According to DFT-HSE06, the V_Y–Zr_Y complex in cubic Y2O3 (remark: the host may rearrange around Zr_Y–v_Y(+2)) has a spin magnetic moment in the +2 charge state of 2 μ_B.

According to DFT-r2SCAN, Ho2Te4O11 in C2/c has an electron density-of-states effective mass of 4.6 m_e, an effective DOS Nc (T = 300 K) of 2.4e+20 per cm³, a ΔE to next CB of 0.00 eV, an effective mass of a hole (m*h) of 2.4 m_e, a hole DOS effective mass of 2.8 m_e and a 300 K effective density of valence-band states NV of 1.2e+20 per cm³.

At the r²SCAN+U level, SrCo2(HAsO4)(AsO4)(OH)·H2O in P2_1/c shows an As 4p PDOS per atom integrated over occupied states of 1.2, a band center ε_4p − E_VBM of occupied As states of -5.48 eV, an O 2p PDOS per atom integrated over occupied states of 5.1 and a band center ε_2p − E_VBM of occupied O states of -3.53 eV.

At the DFT-r2SCAN level, AgAu3 in P63/mmc shows an unscreened Drude plasma frequency ħω_p of 7.73 eV, a lowest principal unscreened plasma frequency of 7.40 eV, an energy of the lowest-lying plasmon of 22.42 eV, a negative of the ratio of the real to the imaginary part of the permittivity at 633 nm of 3.7, an αs (opaque sample) of 19 % and a visible transmittance T_vis at a film thickness of 10 nm of 54 %.

According to DFT-HSE06, Cu3AsS3Se in Aem2 (remark: doubtful: it includes the strain energy of another functional's geometry) has a formation energy per atom of -0.27 eV/atom.

According to BEEF-vdW, RuPtCuAl6 in P4mm has a DOS within ~0.4 eV of EF of 0.406 states/eV per atom.

At the DFT-r2SCAN level, KAlF4 in P4/mmm shows a r²SCAN bandgap excluding SOC of 7.92 eV.

According to r²SCAN+rVV10, HfSe3 in P2_1/m has an E_hull of 0.0 meV/atom, an atomization energy per atom of 4.87 eV/atom, a ρ of 7.30 g cm⁻³ and a DFT+SOC formation energy of -1.169 eV/atom.

At the DFT-r2SCAN level, HfTi2Ta3 in P3m1 shows a maximum local moment m_max of 1.09 μ_B, a volume magnetization μ0M of 0.00 T, a magnitude of the spin polarisation P at the Fermi energy of 0.00 % and an energy of the lowest non-ferromagnetic order relative to the ferromagnetic state of -22 meV per magnetic atom.

At the DFT-r2SCAN level, Sc4Ga5Al in P4/m shows a Sc 3d PDOS per atom integrated over occupied states of 1.8, an occupied Sc 3d band centre relative to EF of -1.63 eV, a Ga 4s PDOS per atom integrated over occupied states of 1.1, an occupied Ga 4s band centre relative to EF of -6.83 eV, a Ga 4p PDOS per atom integrated over occupied states of 2.5 and an occupied Ga 4p band centre relative to EF of -2.86 eV.

According to DFT-HSE06, C4H16Cl4CuN6 in C2/c has a calculated minimum vertical gap between the valence and conduction bands of 2.98 eV.

According to DFT-r2SCAN, Cs4Na4Sb in I4/m has a calculated bandgap of 0.00 eV.